Simulation summary

Compound & Space group & Theory & Remark & Result \\
\hline
F8 Sr1 Y2 & C2/m & rev-vdW-DF2 & - & conventional cell volume 295.1 Å³; number of atoms in the cell 22; volume per atom 13.41 Å³ \\
Co1 Ge1 Y2 & Amm2 & PBEsol & - & cell volume V 164.9 Å³; number of formula units Z 2 \\
Ge6Si5C5 & Cm & PBEsol & - & unit cell volume 465.5 Å³; number of formula units Z 2 \\
Co1 Cu3 & Fm$\bar{3}$m & r²SCAN & not the ground state & cell volume (Z = 4) 186.4 Å³ \\
ordered Nb$_{0.5}$Ta$_{0.5}$C & P4/mmm & r²SCAN & - & unit cell volume (4 atoms) 45.17 Å³; volume per atom 11.29 Å³ \\
C18H34MnN4O14 & P-1 & r2SCAN+rVV10 & - & unit cell volume (Z = 1) 629.1 Å³; volume per atom 8.860 Å³ \\
ordered Ge$_{0.8}$Sn$_{0.2}$Se$_{0.4}$Te$_{0.6}$ & R$\bar{3}$m & optPBE-vdW & - & unit cell volume (hexagonal axes, 30 atoms) 811.2 Å³ \\
Au2 Mn1 Zr1 & F$\bar{4}$3m & r²SCAN & - & unit cell volume 281.9 Å³; number of atoms in the cell 16 \\
Bi1 H1 Pt1 Sr1 & P3m1 & PBE & - & conventional cell volume 89.72 Å³; number of atoms in the cell 4 \\
ZrTaCSn & P-3m1 & MACE-MPA-0 (machine-learned potential) & - & cell volume V (Z = 2) 135.5 Å³ \\
WMo2Pt & P4/mmm & PET-OMAD-S (machine-learned potential) & - & unit-cell volume 60.70 Å³; number of formula units Z 1 \\
Fe2 O9 Sr3 Zr1 & P4/mmm & SevenNet-l3i5 (machine-learned potential) & - & unit cell volume (Z = 1) 195.7 Å³ \\
Co1 Mo3 Pt2 & Pmma & PBEsol & - & cell volume V 169.7 Å³; number of formula units Z 2; volume per atom 14.14 Å³ \\
Al3 Ir1 Mo1 & Cmcm & r²SCAN & - & volume of the conventional unit cell (Z = 4) 286.6 Å³ \\
ZrTiTc & P3m1 & PBEsol & - & cell volume 50.76 Å³; number of formula units Z 1 \\
In1 Pd1 Pt1 Y1 & P6$_{3}$mc & r²SCAN & - & volume of the unit cell 161.5 Å³; number of formula units Z 2 \\
Mg3 O6 Sc2 & R3m & r²SCAN & - & volume of the unit cell (hexagonal axes) 401.3 Å³; number of atoms in the cell 33 \\
Pb4 S1 Se1 Te2 & R3m & HSE06 & - & unit cell volume (hexagonal axes) 849.7 Å³; number of formula units Z 3 \\
At1 O3 Tl1 & R3m & r²SCAN & - & unit cell volume (hexagonal axes) 262.5 Å³; number of atoms in the cell 15 \\
Fe2 Pd5 & Immm & EAM (force field) & - & cell volume V (14 atoms) 194.6 Å³ \\
ZrIr2In & I4/mmm & PET-OMAD-S (machine-learned potential) & - & volume of the conventional unit cell (8 atoms) 134.2 Å³ \\
Mn1 O3 Zr1 & R3c & rigid-ion Morse (force field) & - & volume of the conventional unit cell (hexagonal axes, Z = 6) 370.7 Å³; volume per atom 12.36 Å³ \\
F5 K2 Mn1 & P4/mmm & PET-OMat-S (machine-learned potential) & not the ground state & cell volume (8 atoms) 146.4 Å³ \\
O2 Sc1 Zn1 & R$\bar{3}$m & r²SCAN & - & cell volume V (hexagonal axes, 24 atoms) 292.1 Å³; volume per atom 12.17 Å³ \\